Simulation summary

When the (100) surface of Ti2RhSi2 (C2/m) (8.6 Å film) is calculated with LDA (remark: doubtful: it includes the strain energy of another functional's geometry), the specific surface energy is 2.54 J/m2.
We ran r2SCAN on the (0001) surface of BaAu2 (P6/mmm) (ending in half a plane of Ba over 2 Au) and found that its specific surface energy is 0.76 J/m2.
When a (100)-oriented surface of tetragonal Mn2AlSi (I4/mmm, tetragonal) (d_slab = 7.5 Å) is calculated with HSE06 (remark: doubtful: it includes the strain energy of another functional's geometry), the specific surface energy is 0.88 J/m2.
We ran r2SCAN on a (101)-oriented surface of monoclinic ZnBe2Se3 (Cc, monoclinic) and found that its specific surface energy is 0.49 J/m2.
We ran r2SCAN on a (110)-oriented surface of cubic LiGa6As9 (F-43m, cubic) and found that its specific surface energy is 0.45 J/m2.
When a (110)-oriented surface of tetragonal ZrTi2Nb2N5 (I4mm, tetragonal) (d_slab = 6.5 Å) is calculated with PET-OMAD-S (machine-learned potential), the specific surface energy is 1.18 J/m2.
When a (11-20)-oriented surface of hexagonal Hf4SbAsP2 (P-6m2, hexagonal) (d_slab = 9.3 Å) is calculated with HSE06 (remark: doubtful: it includes the strain energy of another functional's geometry), the specific surface energy is 1.73 J/m2.
We ran r²SCAN+rVV10 on the (10-10) surface of CaAgSb (P63mc) (ending in AgSb over 2 Ca) and found that its specific surface energy is 1.15 J/m2.
When the (100) surface of Ag2CdSiTe2Se2 (C2) is calculated with r²SCAN+rVV10 (remark: may be polar), the specific surface energy is 0.80 J/m2.
We ran r2SCAN on a (011)-oriented surface of monoclinic Ag2AlF6 (P21/c, monoclinic) (top layer F, then AgF, F and AgF2) and found that its specific surface energy is 0.23 J/m2.
When a (01-11)-oriented surface of trigonal Ba2LaAs2Cl (P-3m1, trigonal) is calculated with r2SCAN, the specific surface energy is 0.53 J/m2.
We ran r2SCAN on a (010)-oriented surface of monoclinic uranyl molybdate (UMoO6) (P21/c, monoclinic) and found that its specific surface energy is 0.33 J/m2.
We ran r²SCAN+rVV10 on the (001) surface of La3Pt4In7 (C2/m) and found that its specific surface energy is 1.15 J/m2.
When the (10-10) surface of BaMnP2S8 (P-3) (10.0 Å film) is calculated with LDA (remark: doubtful: it includes the strain energy of another functional's geometry), the specific surface energy is 0.68 J/m2.
We ran r2SCAN on a (110)-oriented surface of orthorhombic Ba2Sc2O5 (Pbam, orthorhombic) (top layer O, then BaSc) and found that its specific surface energy is 0.83 J/m2.
We ran r2SCAN on a (201)-oriented surface of tetragonal Hf4AlP (P4/mcc, tetragonal) and found that its specific surface energy is 2.21 J/m2.
When a (101)-oriented surface of orthorhombic Ba2Cd3O5 (Immm, orthorhombic) is calculated with r2SCAN, the specific surface energy is 0.76 J/m2.
We ran r2SCAN on a (001)-oriented surface of tetragonal La4Al3O10 (I4/mmm, tetragonal) and found that its specific surface energy is 0.94 J/m2.
When a (010)-oriented surface of monoclinic AgAlSeS (Cc, monoclinic) is calculated with r2SCAN, the specific surface energy is 0.47 J/m2.
We ran r2SCAN on a (310)-oriented surface of cubic MgGa5O8 (F-43m, cubic) (top layer half a layer of Ga2O4, then 2 O) and found that its specific surface energy is 0.75 J/m2.
When a (010)-oriented surface of orthorhombic LaSn2 (Cmmm, orthorhombic) (top layer Sn, then La) is calculated with r2SCAN, the specific surface energy is 0.71 J/m2.
When a (210)-oriented surface of cubic nickel(II) sulfide (NiS) (Fm-3m, cubic) is calculated with r2SCAN, the specific surface energy is 0.97 J/m2.
We ran r²SCAN+rVV10 on a (12-1)-oriented surface of triclinic Pb2(BF4)F3 (P-1, triclinic) and found that its specific surface energy is 0.33 J/m2.
When a (010)-oriented surface of orthorhombic BaAuIn2 (Cmcm, orthorhombic) is calculated with r2SCAN, the specific surface energy is 0.52 J/m2.